Crystal & Symmetry & Method & Result \\
\hline
ordered GaTe0.5S0.5 & P-3m1 & HSE06+D3 & unit cell volume 421.5 Å³; number of atoms in the cell 16 \\
W & Im-3m & r2SCAN & unit cell volume 31.45 Å³; number of atoms in the cell 2 \\
MoSi2-type Au2Al & I4/mmm & PBEsol+SOC & unit cell volume (6 atoms) 96.19 Å³ \\
AuBiOS & Cmme & HSE06 & unit cell volume (16 atoms) 293.7 Å³ \\
TaIr5 intermetallic & C2/m & PBEsol & unit cell volume (Z = 2) 174.1 Å³ \\
S3 Te1 Zn4 & Amm2 & LDA & unit cell volume 331.8 Å³; number of formula units Z 2 \\
Br1 I1 O2 Sc2 & C2/m & r2SCAN+rVV10 & unit cell volume 501.1 Å³; number of formula units Z 4 \\
Ti3Ag4 & I4/mmm & HISS & unit cell volume (14 atoms) 238.7 Å³ \\
Co2Fe3 intermetallic & C2/m & MEAM (force field) & unit cell volume 115.1 Å³; number of formula units Z 2 \\
Ag2Pd7Sn3 & P3m1 & MACE-MPA-0 (machine-learned potential) & unit cell volume 205.5 Å³; number of atoms in the cell 12 \\
zirconium niobium carbide ZrNbC & R3m & LDA & unit cell volume (hexagonal axes) 134.5 Å³; number of formula units Z 3; volume per atom 14.94 Å³ \\
La2PbSnO6 & R-3 & BLYP & unit cell volume (hexagonal axes) 528.1 Å³; number of formula units Z 3; volume per atom 17.60 Å³ \\
B20 RuGe & P2_13 & PBE & unit cell volume (Z = 4) 118.4 Å³ \\
C10H7F2N3O & P-1 & SevenNet-0+D3(BJ) (machine-learned potential) & unit cell volume (46 atoms) 471.0 Å³ \\
rubidium lithium zirconium telluride Rb2Li2ZrTe4 & C222 & CAM-B3LYP & unit cell volume 677.9 Å³; number of formula units Z 2 \\
Cl2 Hg3 O2 & P2_1/c & r2SCAN & unit cell volume 277.6 Å³; number of atoms in the cell 14 \\